{"formula": "zircon ScVO4", "case": "positive charge carriers (holes)", "xc": "r2SCAN + spin-orbit coupling", "Seebeck coefficient at 300 K (doping 1e+18 per cm³) [μV/K]": 676, "Seebeck coefficient at 300 K (doping 1e+19 per cm³) [μV/K]": 478, "Seebeck coefficient at 300 K (doping 1e+20 per cm³) [μV/K]": 282, "Seebeck coefficient at 300 K (doping 1e+21 per cm³) [μV/K]": 111}
{"formula": "BaCuScS3", "sg": "Cmcm", "case": "electron transport", "xc": "HSE06 + spin-orbit coupling", "Seebeck coefficient at 300 K (doping 1e+18 per cm³) [μV/K]": -443, "Seebeck coefficient at 300 K (doping 1e+19 per cm³) [μV/K]": -250, "Seebeck coefficient at 300 K (doping 1e+20 per cm³) [μV/K]": -91, "Seebeck coefficient at 300 K (doping 1e+21 per cm³) [μV/K]": -23}
{"formula": "LaYO3", "sg": "P21/m", "case": "holes", "xc": "HSE06 + spin-orbit coupling", "Seebeck coefficient at 300 K (doping 1e+18 per cm³) [μV/K]": 730, "Seebeck coefficient at 300 K (doping 1e+19 per cm³) [μV/K]": 531, "Seebeck coefficient at 300 K (doping 1e+20 per cm³) [μV/K]": 333, "Seebeck coefficient at 300 K (doping 1e+21 per cm³) [μV/K]": 142}
{"formula": "Na2SrMg(PO4)2", "sg": "C2/c", "case": "electron transport", "xc": "r2SCAN + spin-orbit coupling", "Seebeck coefficient at 300 K (doping 1e+18 per cm³) [μV/K]": -397, "Seebeck coefficient at 300 K (doping 1e+19 per cm³) [μV/K]": -207, "Seebeck coefficient at 300 K (doping 1e+20 per cm³) [μV/K]": -65}
{"formula": "KMgSb", "sg": "P4/nmm", "case": "positive charge carriers (holes)", "xc": "HSE06 + spin-orbit coupling", "Seebeck coefficient at 300 K (doping 1e+18 per cm³) [μV/K]": 492, "Seebeck coefficient at 300 K (doping 1e+19 per cm³) [μV/K]": 294, "Seebeck coefficient at 300 K (doping 1e+20 per cm³) [μV/K]": 111, "Seebeck coefficient at 300 K (doping 1e+21 per cm³) [μV/K]": 38}
{"formula": "Nd2HgO4", "sg": "C2/m", "case": "positive charge carriers (holes)", "xc": "r2SCAN + spin-orbit coupling", "Seebeck coefficient at 300 K (doping 1e+18 per cm³) [μV/K]": 753, "Seebeck coefficient at 300 K (doping 1e+19 per cm³) [μV/K]": 554, "Seebeck coefficient at 300 K (doping 1e+20 per cm³) [μV/K]": 356, "Seebeck coefficient at 300 K (doping 1e+21 per cm³) [μV/K]": 161}
{"formula": "Mg2AlTaN4", "sg": "Pmn21", "case": "electron transport", "xc": "HSE06 + spin-orbit coupling", "Seebeck coefficient at 300 K (doping 1e+18 per cm³) [μV/K]": -485, "Seebeck coefficient at 300 K (doping 1e+19 per cm³) [μV/K]": -290, "Seebeck coefficient at 300 K (doping 1e+20 per cm³) [μV/K]": -127, "Seebeck coefficient at 300 K (doping 1e+21 per cm³) [μV/K]": -51}
{"formula": "Sr6Si2NF", "sg": "Fm-3m", "case": "holes", "xc": "HSE06 + spin-orbit coupling", "Seebeck coefficient at 300 K (doping 1e+18 per cm³) [μV/K]": 374, "Seebeck coefficient at 300 K (doping 1e+19 per cm³) [μV/K]": 192, "Seebeck coefficient at 300 K (doping 1e+20 per cm³) [μV/K]": 62, "Seebeck coefficient at 300 K (doping 1e+21 per cm³) [μV/K]": 18}
{"formula": "Cs2LiAl3F12", "sg": "R-3m", "case": "electron transport", "xc": "r2SCAN + spin-orbit coupling", "Seebeck coefficient at 300 K (doping 1e+18 per cm³) [μV/K]": -405, "Seebeck coefficient at 300 K (doping 1e+19 per cm³) [μV/K]": -214, "Seebeck coefficient at 300 K (doping 1e+20 per cm³) [μV/K]": -69}
{"formula": "Na2MgGeO4", "sg": "Pc", "case": "electron transport", "xc": "r2SCAN + spin-orbit coupling", "Seebeck coefficient at 300 K (doping 1e+18 per cm³) [μV/K]": -380, "Seebeck coefficient at 300 K (doping 1e+19 per cm³) [μV/K]": -192, "Seebeck coefficient at 300 K (doping 1e+20 per cm³) [μV/K]": -58}
{"formula": "GaNbO4", "sg": "C2/m", "case": "positive charge carriers (holes)", "xc": "r2SCAN + spin-orbit coupling", "Seebeck coefficient at 300 K (doping 1e+18 per cm³) [μV/K]": 750, "Seebeck coefficient at 300 K (doping 1e+19 per cm³) [μV/K]": 552, "Seebeck coefficient at 300 K (doping 1e+20 per cm³) [μV/K]": 353, "Seebeck coefficient at 300 K (doping 1e+21 per cm³) [μV/K]": 158}
{"formula": "CuHg2InS4", "sg": "Pmn21", "case": "electrons", "xc": "HSE06 + spin-orbit coupling", "Seebeck coefficient at 300 K (doping 1e+18 per cm³) [μV/K]": -200, "Seebeck coefficient at 300 K (doping 1e+19 per cm³) [μV/K]": -66}
{"formula": "BaCa2P2", "sg": "P-3m1", "case": "electron transport", "xc": "r2SCAN + spin-orbit coupling", "Seebeck coefficient at 300 K (doping 1e+18 per cm³) [μV/K]": -535, "Seebeck coefficient at 300 K (doping 1e+19 per cm³) [μV/K]": -338, "Seebeck coefficient at 300 K (doping 1e+20 per cm³) [μV/K]": -156, "Seebeck coefficient at 300 K (doping 1e+21 per cm³) [μV/K]": -43}
{"formula": "Sb3O4F", "sg": "P21/c", "case": "positive charge carriers (holes)", "xc": "r2SCAN + spin-orbit coupling", "Seebeck coefficient at 300 K (doping 1e+18 per cm³) [μV/K]": 563, "Seebeck coefficient at 300 K (doping 1e+19 per cm³) [μV/K]": 366, "Seebeck coefficient at 300 K (doping 1e+20 per cm³) [μV/K]": 181, "Seebeck coefficient at 300 K (doping 1e+21 per cm³) [μV/K]": 48}
{"formula": "(H3O)2ZrF6", "sg": "C2/c", "case": "positive charge carriers (holes)", "xc": "HSE06 + spin-orbit coupling", "remark": "The holes are so heavy that they may hop rather than move in bands, which the calculation assumes", "Seebeck coefficient at 300 K (doping 1e+18 per cm³) [μV/K]": 842, "Seebeck coefficient at 300 K (doping 1e+19 per cm³) [μV/K]": 644, "Seebeck coefficient at 300 K (doping 1e+20 per cm³) [μV/K]": 445, "Seebeck coefficient at 300 K (doping 1e+21 per cm³) [μV/K]": 246}
{"formula": "NaBr·2H2O", "sg": "P21/c", "case": "electrons", "xc": "r2SCAN + spin-orbit coupling", "Seebeck coefficient at 300 K (doping 1e+18 per cm³) [μV/K]": -385, "Seebeck coefficient at 300 K (doping 1e+19 per cm³) [μV/K]": -196, "Seebeck coefficient at 300 K (doping 1e+20 per cm³) [μV/K]": -60}
{"formula": "GaTaF6", "sg": "Fm-3m", "case": "electron transport", "xc": "HSE06 + spin-orbit coupling", "remark": "The electrons are so heavy that they may hop rather than move in bands, which the calculation assumes", "Seebeck coefficient at 300 K (doping 1e+18 per cm³) [μV/K]": -759, "Seebeck coefficient at 300 K (doping 1e+19 per cm³) [μV/K]": -561, "Seebeck coefficient at 300 K (doping 1e+20 per cm³) [μV/K]": -363, "Seebeck coefficient at 300 K (doping 1e+21 per cm³) [μV/K]": -167}
{"formula": "CuMgVO4", "sg": "Cmcm", "case": "electron transport", "xc": "r2SCAN + spin-orbit coupling", "remark": "The undoped crystal's own electrons and holes change the coefficient by 10 μV/K or more up to 10¹⁸ per cm³ at 900 K, and the second set's often at heavier doping and lower temperature too. Those values hang on the gap, and on giving electrons and holes the same relaxation time. r2SCAN usually makes a gap too narrow. HSE06 gives these bands a gap of 2.62 eV; The electrons are so heavy that they may hop rather than move in bands, which the calculation assumes", "Seebeck coefficient at 300 K (doping 1e+18 per cm³) [μV/K]": -744, "Seebeck coefficient at 300 K (doping 1e+19 per cm³) [μV/K]": -546, "Seebeck coefficient at 300 K (doping 1e+20 per cm³) [μV/K]": -350, "Seebeck coefficient at 300 K (doping 1e+21 per cm³) [μV/K]": -166}
{"formula": "Sr3TeS2", "sg": "P-3m1", "case": "electron transport", "xc": "r2SCAN + spin-orbit coupling", "Seebeck coefficient at 300 K (doping 1e+18 per cm³) [μV/K]": -494, "Seebeck coefficient at 300 K (doping 1e+19 per cm³) [μV/K]": -298, "Seebeck coefficient at 300 K (doping 1e+20 per cm³) [μV/K]": -123, "Seebeck coefficient at 300 K (doping 1e+21 per cm³) [μV/K]": -31}
{"formula": "Mg2HfTiN4", "sg": "P2/m", "case": "electron transport", "xc": "HSE06 + spin-orbit coupling", "Seebeck coefficient at 300 K (doping 1e+18 per cm³) [μV/K]": -469, "Seebeck coefficient at 300 K (doping 1e+19 per cm³) [μV/K]": -278, "Seebeck coefficient at 300 K (doping 1e+20 per cm³) [μV/K]": -124, "Seebeck coefficient at 300 K (doping 1e+21 per cm³) [μV/K]": -38}
{"formula": "BaCu2S2", "sg": "Pnma", "case": "positive charge carriers (holes)", "xc": "r2SCAN + spin-orbit coupling", "Seebeck coefficient at 300 K (doping 1e+18 per cm³) [μV/K]": 488, "Seebeck coefficient at 300 K (doping 1e+19 per cm³) [μV/K]": 293, "Seebeck coefficient at 300 K (doping 1e+20 per cm³) [μV/K]": 122, "Seebeck coefficient at 300 K (doping 1e+21 per cm³) [μV/K]": 48}
{"formula": "ordered Mg0.5Cd0.5Te", "sg": "P3m1", "case": "electron transport", "xc": "HSE06 + spin-orbit coupling", "Seebeck coefficient at 300 K (doping 1e+18 per cm³) [μV/K]": -500, "Seebeck coefficient at 300 K (doping 1e+19 per cm³) [μV/K]": -305, "Seebeck coefficient at 300 K (doping 1e+20 per cm³) [μV/K]": -131, "Seebeck coefficient at 300 K (doping 1e+21 per cm³) [μV/K]": -28}
{"formula": "Pr2NCl3", "sg": "Ibam", "case": "positive charge carriers (holes)", "xc": "r2SCAN + spin-orbit coupling", "Seebeck coefficient at 300 K (doping 1e+18 per cm³) [μV/K]": 725, "Seebeck coefficient at 300 K (doping 1e+19 per cm³) [μV/K]": 526, "Seebeck coefficient at 300 K (doping 1e+20 per cm³) [μV/K]": 331, "Seebeck coefficient at 300 K (doping 1e+21 per cm³) [μV/K]": 145}
{"formula": "V2O5", "sg": "Cmcm", "case": "electron transport", "xc": "HSE06 + spin-orbit coupling", "Seebeck coefficient at 300 K (doping 1e+18 per cm³) [μV/K]": -693, "Seebeck coefficient at 300 K (doping 1e+19 per cm³) [μV/K]": -495, "Seebeck coefficient at 300 K (doping 1e+20 per cm³) [μV/K]": -300, "Seebeck coefficient at 300 K (doping 1e+21 per cm³) [μV/K]": -120}